Computed values

r²SCAN+rVV10 gives Cs3AgCa2Cl9 (P-3m1) a ΔE_hull of 53 meV per atom, a cohesive energy of 3.66 eV per atom, a density of states at the Fermi level of 0.53 per eV per atom, a bare Sommerfeld coefficient of 18.8 mJ/(mol K²) and a volumetric mass density of 3.38 g/cm^3. r2SCAN predicts that NbMnRuAl (F-43m) has a ΔE_hull of 63 meV per atom, a cohesive energy of 5.31 eV per atom, a density of states at the Fermi level of 0.48 per eV per atom, a bare Sommerfeld coefficient of 4.52 mJ/(mol K²) and a volumetric mass density of 7.75 g/cm^3. r2SCAN gives NdRhZn (Pnma) a ΔE_hull of 0.0 meV per atom, a density of states at the Fermi level of 0.47 per eV per atom, a bare Sommerfeld coefficient of 3.33 mJ/(mol K²) and a volumetric mass density of 8.71 g/cm^3. r2SCAN gives LaPd6Pt6 (Immm) a ΔE_hull of 34 meV per atom, a cohesive energy of 5.18 eV per atom, a density of states at the Fermi level of 1.16 per eV per atom, a bare Sommerfeld coefficient of 35.5 mJ/(mol K²), a volumetric mass density of 14.78 g/cm^3 and a formation energy E_f calculated with spin–orbit coupling (SOC) of -0.355 eV per atom. r2SCAN predicts that Hf3V2Ga3 (P63/mcm) has a ΔE_hull of 0.0 meV per atom, a cohesive energy of 5.11 eV per atom, a density of states at the Fermi level of 0.35 per eV per atom, a bare Sommerfeld coefficient of 6.48 mJ/(mol K²), a volumetric mass density of 10.17 g/cm^3 and a formation energy E_f calculated with spin–orbit coupling (SOC) of -0.497 eV per atom. r²SCAN+rVV10 predicts that Ba2PdCuBi2 (P-6m2) has a ΔE_hull of 44 meV per atom, a cohesive energy of 3.79 eV per atom, a density of states at the Fermi level of 0.25 per eV per atom, a bare Sommerfeld coefficient of 3.60 mJ/(mol K²), a volumetric mass density of 7.74 g/cm^3 and a formation energy E_f calculated with spin–orbit coupling (SOC) of -0.751 eV per atom. r2SCAN predicts that Li2Ba2TcO6 (R-3m) has a ΔE_hull of 51 meV per atom, a cohesive energy of 5.09 eV per atom, a density of states at the Fermi level of 0.21 per eV per atom, a bare Sommerfeld coefficient of 5.4 mJ/(mol K²) and a volumetric mass density of 5.54 g/cm^3. r2SCAN gives Ag3TeS (R-3) a ΔE_hull of 100 meV per atom, a cohesive energy of 2.77 eV per atom, a density of states at the Fermi level of 0.55 per eV per atom, a bare Sommerfeld coefficient of 6.45 mJ/(mol K²), a volumetric mass density of 7.36 g/cm^3 and a formation energy E_f calculated with spin–orbit coupling (SOC) of -0.009 eV per atom. r2SCAN gives Hf4ZnSnC2 (P-6m2) a ΔE_hull of 52 meV per atom, a cohesive energy of 6.41 eV per atom, a density of states at the Fermi level of 0.29 per eV per atom, a bare Sommerfeld coefficient of 5.52 mJ/(mol K²), a volumetric mass density of 11.38 g/cm^3 and a formation energy E_f calculated with spin–orbit coupling (SOC) of -0.732 eV per atom. r2SCAN gives Zr2Co2Cu (Immm) a ΔE_hull of 87 meV per atom, a cohesive energy of 5.14 eV per atom, a density of states at the Fermi level of 0.80 per eV per atom, a bare Sommerfeld coefficient of 9.50 mJ/(mol K²) and a volumetric mass density of 7.82 g/cm^3. r2SCAN predicts that CaAgSn (P-6m2) has a ΔE_hull of 14 meV per atom, a cohesive energy of 3.29 eV per atom, a density of states at the Fermi level of 0.21 per eV per atom, a bare Sommerfeld coefficient of 1.50 mJ/(mol K²), a volumetric mass density of 6.01 g/cm^3 and a formation energy E_f calculated with spin–orbit coupling (SOC) of -0.553 eV per atom. r2SCAN gives Mg5NbIr6 (Immm) a ΔE_hull of 20 meV per atom, a cohesive energy of 5.30 eV per atom, a density of states at the Fermi level of 0.34 per eV per atom, a bare Sommerfeld coefficient of 9.6 mJ/(mol K²), a volumetric mass density of 12.66 g/cm^3 and a formation energy E_f calculated with spin–orbit coupling (SOC) of -0.469 eV per atom. r2SCAN gives Mg3RhGa (Cmcm) a ΔE_hull of 0.0 meV per atom, a cohesive energy of 3.12 eV per atom, a density of states at the Fermi level of 0.25 per eV per atom, a bare Sommerfeld coefficient of 2.90 mJ/(mol K²) and a volumetric mass density of 4.55 g/cm^3. r2SCAN gives Ce2TiReN6 (P2_1/c) a ΔE_hull of 55 meV per atom, a cohesive energy of 6.13 eV per atom, a density of states at the Fermi level of 0.36 per eV per atom, a bare Sommerfeld coefficient of 8.6 mJ/(mol K²), a volumetric mass density of 8.39 g/cm^3 and a formation energy E_f calculated with spin–orbit coupling (SOC) of -1.240 eV per atom. r2SCAN predicts that Cu2CrTi3S8 (R-3m) has a ΔE_hull of 2 meV per atom, a cohesive energy of 4.75 eV per atom, a density of states at the Fermi level of 0.33 per eV per atom, a bare Sommerfeld coefficient of 11.1 mJ/(mol K²) and a volumetric mass density of 3.90 g/cm^3. r2SCAN gives Sc3CBi (Cmcm) a ΔE_hull of 19 meV per atom, a cohesive energy of 5.14 eV per atom, a density of states at the Fermi level of 0.61 per eV per atom, a bare Sommerfeld coefficient of 7.25 mJ/(mol K²), a volumetric mass density of 5.98 g/cm^3 and a formation energy E_f calculated with spin–orbit coupling (SOC) of -0.730 eV per atom. r2SCAN gives Ba2Ir2Zn3Ga (Cm) a ΔE_hull of 62 meV per atom, a cohesive energy of 3.60 eV per atom, a density of states at the Fermi level of 0.58 per eV per atom, a bare Sommerfeld coefficient of 10.96 mJ/(mol K²), a volumetric mass density of 8.35 g/cm^3 and a formation energy E_f calculated with spin–orbit coupling (SOC) of -0.384 eV per atom. r2SCAN gives ZrMn2Al5 (I4/mmm) a ΔE_hull of 0.0 meV per atom, a cohesive energy of 4.19 eV per atom, a density of states at the Fermi level of 0.32 per eV per atom, a bare Sommerfeld coefficient of 6.00 mJ/(mol K²) and a volumetric mass density of 4.55 g/cm^3. r2SCAN predicts that La4Co3 (R-3m) has a ΔE_hull of 145 meV per atom, a cohesive energy of 4.19 eV per atom, a density of states at the Fermi level of 0.35 per eV per atom, a bare Sommerfeld coefficient of 5.81 mJ/(mol K²) and a volumetric mass density of 6.93 g/cm^3. r2SCAN gives Sm2CuAs3O (Pnma) a ΔE_hull of 0.0 meV per atom, a density of states at the Fermi level of 0.11 per eV per atom, a bare Sommerfeld coefficient of 1.75 mJ/(mol K²) and a volumetric mass density of 7.34 g/cm^3. r²SCAN+U predicts that Sr4LaMn5O13 (P2/m) has a ΔE_hull of 41 meV per atom, a density of states at the Fermi level of 0.06 per eV per atom, a bare Sommerfeld coefficient of 3.2 mJ/(mol K²) and a volumetric mass density of 5.59 g/cm^3. r2SCAN gives ZrCu12 (I4/mmm) a ΔE_hull of 53 meV per atom, a cohesive energy of 4.04 eV per atom, a density of states at the Fermi level of 0.40 per eV per atom, a bare Sommerfeld coefficient of 12.3 mJ/(mol K²) and a volumetric mass density of 8.72 g/cm^3. r2SCAN gives Sr4NiSn8 (Pmm2) a ΔE_hull of 132 meV per atom, a cohesive energy of 3.36 eV per atom, a density of states at the Fermi level of 0.54 per eV per atom, a bare Sommerfeld coefficient of 16.5 mJ/(mol K²), a volumetric mass density of 5.87 g/cm^3 and a formation energy E_f calculated with spin–orbit coupling (SOC) of -0.447 eV per atom. r2SCAN gives PtCuAgAu (P4mm) a ΔE_hull of 40 meV per atom, a cohesive energy of 4.06 eV per atom, a density of states at the Fermi level of 0.32 per eV per atom, a bare Sommerfeld coefficient of 2.96 mJ/(mol K²), a volumetric mass density of 15.25 g/cm^3 and a formation energy E_f calculated with spin–orbit coupling (SOC) of -0.083 eV per atom. r2SCAN predicts that TiCuGa2 (P4/mmm) has a ΔE_hull of 0.0 meV per atom, a cohesive energy of 3.96 eV per atom, a density of states at the Fermi level of 0.38 per eV per atom, a bare Sommerfeld coefficient of 3.60 mJ/(mol K²) and a volumetric mass density of 7.31 g/cm^3. r2SCAN gives GdAu2 (I4/mmm) a ΔE_hull of 0.0 meV per atom, a cohesive energy of 4.47 eV per atom, a density of states at the Fermi level of 0.40 per eV per atom, a bare Sommerfeld coefficient of 2.82 mJ/(mol K²), a volumetric mass density of 14.24 g/cm^3 and a formation energy E_f calculated with spin–orbit coupling (SOC) of -0.858 eV per atom. r2SCAN predicts that Ti8Nb (I4/mmm) has a ΔE_hull of 94 meV per atom, a cohesive energy of 4.78 eV per atom, a density of states at the Fermi level of 1.50 per eV per atom, a bare Sommerfeld coefficient of 31.86 mJ/(mol K²) and a volumetric mass density of 5.04 g/cm^3. r2SCAN gives Y3NiZn3 (Imm2) a ΔE_hull of 36 meV per atom, a cohesive energy of 3.44 eV per atom, a density of states at the Fermi level of 0.78 per eV per atom, a bare Sommerfeld coefficient of 12.88 mJ/(mol K²) and a volumetric mass density of 5.80 g/cm^3. r2SCAN gives Sc6PS5 (C2/m) a ΔE_hull of 1 meV per atom, a cohesive energy of 5.60 eV per atom, a density of states at the Fermi level of 0.44 per eV per atom, a bare Sommerfeld coefficient of 12.4 mJ/(mol K²) and a volumetric mass density of 3.56 g/cm^3. r2SCAN gives CaCrCuAs2 (I-4m2) a ΔE_hull of 124 meV per atom, a cohesive energy of 3.65 eV per atom, a density of states at the Fermi level of 0.41 per eV per atom, a bare Sommerfeld coefficient of 4.90 mJ/(mol K²) and a volumetric mass density of 5.31 g/cm^3. r2SCAN predicts that ScTiSb (I4/mmm) has a ΔE_hull of 10 meV per atom, a cohesive energy of 4.56 eV per atom, a density of states at the Fermi level of 0.67 per eV per atom, a bare Sommerfeld coefficient of 4.77 mJ/(mol K²), a volumetric mass density of 5.59 g/cm^3 and a formation energy E_f calculated with spin–orbit coupling (SOC) of -0.803 eV per atom. r²SCAN+U gives Bi2CoO6 (Pnnm) a ΔE_hull of 79 meV per atom, a density of states at the Fermi level of 0.27 per eV per atom, a bare Sommerfeld coefficient of 5.67 mJ/(mol K²), a volumetric mass density of 7.88 g/cm^3 and a formation energy E_f calculated with spin–orbit coupling (SOC) of -0.953 eV per atom.